First-principles data

Q: What does HSE06 + SOC give for free carriers (electrons) in Cu2MgSiSe3S in Cm?
A: The thermopower at 600 K for a doping level of 1e+18 cm⁻³ is -379 μV K⁻¹, the thermopower at 600 K for a doping level of 1e+19 cm⁻³ is -192 μV K⁻¹ and the thermopower at 600 K for a doping level of 1e+20 cm⁻³ is -70 μV K⁻¹.

Task: estimate the r2SCAN meta-GGA result for Sr5PtAg2 in C2/c.
Answer: Sr 4d partial density of states at the Fermi level per eV per Sr atom 0.55, Pt 5d partial density of states at the Fermi level per eV per Pt atom 0.059 and Ag 4d partial density of states at the Fermi level per eV per Ag atom 0.018